* Ca6CuGa5 in Cmmm: DFT (r2SCAN) hyperbolic bandwidth 0.00 eV, mean ε2 over 800–2500 nm (interband only, no Drude term) 20